| Crystal | Symmetry | Functional | Cell volume [Å³] | Number of atoms in the cell |
|---|---|---|---|---|
| K2PdH3Br | Amm2 | HSE | 278.7 | 14 |